Computed values

formula & space group & case & theory & remark & result \\
\hline
Ag1 Au2 Zn1 & No. 123 & - & rev-vdW-DF2 & - & density of states within about 0.4 eV of the Fermi level 0.281 states/eV per atom \\
Hf1 Ir1 & No. 123 & - & HSE06 & - & density of states within about 0.4 eV of the Fermi level 0.502 states/eV per atom \\
F6 Sn1 Zr1 & No. 225 & positive charge carriers (holes) & r²SCAN + spin-orbit coupling & - & Seebeck coefficient at 600 K (doping 1e+18 per cm³) 677 μV/K; Seebeck coefficient at 600 K (doping 1e+19 per cm³) 479 μV/K; Seebeck coefficient at 600 K (doping 1e+20 per cm³) 285 μV/K; Seebeck coefficient at 600 K (doping 1e+21 per cm³) 117 μV/K \\
Ba1 O3 Sr2 & No. 71 & at a temperature of 300 K & r²SCAN & - & cubic forces at classical thermal displacements percent of harmonic 17; four phonon percent of heat carrying phonons scattering 12; tunnelling percent of conductivity 7 \\
Ag1 Ba2 Ga1 S4 & No. 14 & - & r²SCAN+rVV10 & - & electrons per atom (filled shells, Ga 4p) 1.8; electrons per atom (filled shells, S 3p) 5.1; band centre from the valence band top (filled shells, S 3p) -1.95 eV \\
Pt4Ag3 & I4/mmm & - & HISS & - & volume 16.0 Å³/atom \\
hexagonal Ru(10-10)/tetragonal BaO$_2$(001) stack & - & - & r²SCAN+rVV10 with HSE06 band edges & this method failed a lab check: a barrier's change between two metals on one substrate & electron barrier 3.04 eV; hole barrier 0.815 eV \\
CuAu-I ordered In$_{0.5}$Ga$_{0.5}$As & No. 115 & (S$_{\mathrm{As}}$ + Si$_{\mathrm{In}}$) complex, ordered alloy structure & HSE06 & shallow levels aren't counted & only stable charge 2 e \\
O4 Ru1 & No. 15 & under 1.5 GPa pressure & GW (G₀W₀@r²SCAN) & - & calculated smallest direct gap 4.618 eV \\
Cu4 S24 Ti11 & No. 2 & without spin polarization & HSE06 & - & calculated band gap 0.66 eV \\
Ir1 Mn1 Rh1 V1 & No. 47 & - & r²SCAN & - & bulk modulus 208 GPa \\
Cu1 K1 Np1 S3 & No. 63 & at a temperature of 300 K & r²SCAN & - & median speed (heat carriers along the worst direction) 1.2 km/s; median lifetime (heat carriers along the worst direction) 22 ps \\